Computed values

compound  symmetry  functional  remark  result
BiSc5Se4  Immm  r²SCAN  -  energy above hull 63 meV/atom; cohesive energy 4.83 eV/atom; states at Fermi level 0.58 per eV per atom; unenhanced Sommerfeld coefficient 13.7 mJ/(mol K²); density 5.73 g/cm³; formation energy with spin-orbit coupling -1.570 eV/atom
Sr2Pd5Cu5  Pmmm  r²SCAN  -  energy above hull 0.0 meV/atom; cohesive energy 4.00 eV/atom; states at Fermi level 0.24 per eV per atom; unenhanced Sommerfeld coefficient 6.8 mJ/(mol K²); density 8.31 g/cm³
amorphous ZnO–In2O3 (86.4 mol% ZnO, 13.6 mol% In2O3)  -  r2SCAN+rVV10  a learned potential made the glass  vibrational entropy at 300 K 2.83 k_B per atom; zero-point energy 57.6 meV/atom
amorphous (SiO2)0.773(Y2O3)0.153(Al2O3)0.074  -  r2SCAN+rVV10  a learned potential made the glass  vibrational entropy at 300 K 1.91 k_B per atom; zero-point energy 93.1 meV/atom